r²SCAN run on Y2Ta4In3C3 (#15) finished: bandgap calculated with spin–orbit coupling (SOC) = 0.00 eV
r²SCAN run on Pd2GaBi (#59) finished: bandgap calculated with spin–orbit coupling (SOC) = 0.00 eV
HSE06 run on La0.875Y0.125ScO3 (Pnma), random alloy finished: bandgap calculated with spin–orbit coupling (SOC) = 5.87 eV, computed band gap bowing parameter = 0.30 eV
r2SCAN+U run on AmWO4 (#15) finished: bandgap calculated with spin–orbit coupling (SOC) = 0.11 eV
r²SCAN run on Hf2Nb4C3S3 (C2/c) finished: bandgap calculated with spin–orbit coupling (SOC) = 0.00 eV
r²SCAN run on HfZr2NbZn8 (#160) finished: bandgap calculated with spin–orbit coupling (SOC) = 0.00 eV
r²SCAN run on BiRh3Te5 (P2/m) finished: bandgap calculated with spin–orbit coupling (SOC) = 0.00 eV
r²SCAN run on TaNb14Ge (#123) finished: bandgap calculated with spin–orbit coupling (SOC) = 0.00 eV
r2SCAN+rVV10 run on AuNb4Te8 (#166) finished: bandgap calculated with spin–orbit coupling (SOC) = 0.00 eV
r²SCAN run on TaFe4Al (#216) finished: bandgap calculated with spin–orbit coupling (SOC) = 0.00 eV
r²SCAN run on ordered Ba0.25Sr0.75Pt2 (#160) finished: bandgap calculated with spin–orbit coupling (SOC) = 0.00 eV
HSE06 run on Bi4CoFe3O12 (#1) finished: bandgap calculated with spin–orbit coupling (SOC) = 2.90 eV
r²SCAN run on Y4RuIr3 (#139) finished: bandgap calculated with spin–orbit coupling (SOC) = 0.00 eV
r²SCAN run on YTaPt6 (#123) finished: bandgap calculated with spin–orbit coupling (SOC) = 0.00 eV
r²SCAN run on Ta2Mn5AlB2 (#127) finished: bandgap calculated with spin–orbit coupling (SOC) = 0.00 eV
HSE06 run on SrBiO3 (R-3) finished: bandgap calculated with spin–orbit coupling (SOC) = 0.00 eV